DFT results

SrIn(BO3)2 [R-3] | r2SCAN meta-GGA | bulk modulus: 101 GPa
Zn3Al5 [R-3m] | HSE06 hybrid DFT | calculated band gap: 0.0 eV
CaInNpCl6 [P-31c] | r2SCAN+rVV10 | site moments (Np): 3.68 μB
Co(BC4N4)2·2H2O [C2] | r2SCAN+rVV10 | mean Bader basin volume (Co): 8.8 Å³ | mean Bader basin volume (B): 2.0 Å³ | mean Bader basin volume (C): 12.0 Å³ | mean Bader basin volume (O): 19.3 Å³ | mean Bader basin volume (N): 21.0 Å³ | mean Bader basin volume (H): 1.7 Å³
ScZnAlGe2 [P3m1] | r2SCAN meta-GGA | nearest neighbours (Zn–Ge): 2.48 Å | nearest neighbours (Al–Ge): 2.52 Å | nearest neighbours (Sc–Ge): 2.79 Å
Ca8Zn3Ag [P422] | r2SCAN meta-GGA | density: 2.788 g/cm³ | mean distance to the nearest neighbour: 3.213 Å | mean distance from Ag to its 10 nearest neighbours: 3.244 Å | mean distance from Zn to its 10 nearest neighbours: 3.242 Å
ZnMn2GeO6 [R3] | r2SCAN+SOC | spin magnetisation: 0.92 T
MnGe2F6 [C2/c] | r2SCAN+U | mean Bader charge (Mn): 1.67 e | mean Bader charge (Ge): 1.52 e | mean Bader charge (F): -0.79 e
MgCd2WO6 [R3], strained +3% in shear between [0001] and [11-20] | DFT (PBEsol) (remark: without LO-TO splitting) | highest zone-center phonon: 799 cm⁻¹
K2NiS2 [Immm] | HSE06 hybrid DFT | calculated least direct gap: 3.05 eV | calculated band gap with spin-orbit coupling: 2.59 eV
Sr3Al2As4 [C2/c], holes in the valence band | r2SCAN+SOC | highest power factor over relaxation time (300 K): 3.4 ×10¹⁰ W/(m K² s) | highest power factor over relaxation time (600 K): 8.7 ×10¹⁰ W/(m K² s) | highest power factor over relaxation time (900 K): 14 ×10¹⁰ W/(m K² s)
Ca3Ir2As4 [C2/m] | HSE06 hybrid DFT | calculated band gap with spin-orbit coupling: 0.00 eV